When ErH2K3O10Si3 (No. 62) is calculated with hybrid DFT (HSE06) (remark: 4f levels left out), the computed smallest direct gap is 6.54 eV.

When Rh2InGa2 (P4/mbm) is calculated with DFT (r2SCAN), the occupation n_4s per Ga atom is 1.0, the DOS-weighted average of E − EF over occupied Ga 4s states is -7.44 eV, the occupation n_4p per Ga atom is 2.0 and the DOS-weighted average of E − EF over occupied Ga 4p states is -4.23 eV.

We ran DFT-PBEsol on K2PbBr4 (C2/m) and found that its lowest zone-center optical phonon frequency (negative if imaginary) is 40.76 cm-1, its average ε∞ is 3.594 and its orientationally averaged refractive index in the long-wavelength limit is 1.896.

We ran DFT (r2SCAN) on BaGaNiZn2 (No. 123) and found that its occupation n_4s per Ga atom is 1.6, its DOS-weighted average of E − EF over occupied Ga 4s states is -6.23 eV, its occupation n_4p per Ga atom is 2.9 and its DOS-weighted average of E − EF over occupied Ga 4p states is -2.49 eV.

We ran DD-r2SCANH on O6PbSW (No. 143) and found that its computed minimum direct band gap is 5.173 eV.

We ran DFT (r2SCAN) on AuCrGeSe3 (No. 63) and found that its ΔE_hull is 81 meV atom⁻¹, its E_coh is 3.46 eV atom⁻¹, its mass per unit volume is 7.17 g/cm³ and its SOC-corrected formation energy is -0.394 eV atom⁻¹.

We ran DFT (r2SCAN) on CaFS2Sc (No. 129) and found that its electric field gradient Vzz at Ca is 0.84 ×10²¹ V/m², its Ca quadrupolar asymmetry parameter ηQ is 0.00, its magnitude of CQ(Ca) is 0.829 MHz, its highest nuclear quadrupole resonance frequency of calcium is 0.178 MHz, its electric field gradient Vzz at Sc is -5.50 ×10²¹ V/m² and its Sc quadrupolar asymmetry parameter ηQ is 0.00.

When GaMnSn (No. 107) is calculated with DFT (r2SCAN), the net magnetization is 0.00 μB/atom.

When CrPt3 (No. 139) (no spin) is calculated with DFT-PBEsol, the cell parameter a is 3.816 Å, the length of lattice vector c is 15.48 Å, the mass per unit volume is 18.78 g/cm³ and the nearest-neighbor distance averaged over all atoms is 2.681 Å.

When In2STe2 (No. 160) (temperature: 600, bands: hse06, carriers: holes, doping: 19) is calculated with phonons at Γ and the response to a field (r2SCAN+rVV10), the DC dielectric constant specified in the AMSET settings is 15.1 and the effective polar-mode energy Epo is 23 meV.

When N6PuSr3Th2 (No. 12) is calculated with DFT (r2SCAN), the electron effective mass me* along the a direction is 1.1 m_0, the electron effective mass along b is 2.1 m_0 and the conduction-band effective mass normal to the (001) plane is 3.3 m_0.

When Al2F11Sr2Tl (No. 139) is calculated with DFT (r2SCAN), the electric field gradient Vzz at Al is 0.71 ×10²¹ V/m², the Al quadrupolar asymmetry parameter ηQ is 0.00, the magnitude of CQ(Al) is 2.53 MHz and the highest nuclear quadrupole resonance frequency of aluminum is 0.758 MHz.

We ran r2SCAN + SOC on conduction electrons in BeHgSe2 (No. 122) and found that its max. power factor/τ (T = 300 K) is 1.5 ×10¹⁰ W/(m K² s), its max. power factor/τ (T = 600 K) is 4.1 ×10¹⁰ W/(m K² s) and its max. power factor/τ (T = 900 K) is 13 ×10¹⁰ W/(m K² s).

When BaGdAgS3 (Cmcm) (at 300 K) is calculated with r2SCAN+rVV10, the median phonon mean free path for heat conduction is 20 nm, the v_median of heat-carrying phonons is 1.9 km s⁻¹ and the median relaxation time of heat-carrying phonons is 11 ps.

We ran DFT (r2SCAN) on Au2SbAsTe2 (P21/c) and found that its mass per unit volume is 8.56 g/cm³, its energy above the convex hull of competing phases is 5 meV atom⁻¹ and its E_coh is 2.90 eV atom⁻¹.

When Ag2Br8Ca3 (No. 12) is calculated with r2SCAN+rVV10 shifted to the HSE06 gap, the zero-frequency electronic refractive index is 1.85, the high-frequency dielectric constant ε∞ is 3.42, the refractive index at 589 nm is 1.89, the birefringence Δn at long wavelengths is 0.044, the birefringence value (Δn) at λ = 589 nm is 0.048 and the V-number is 29.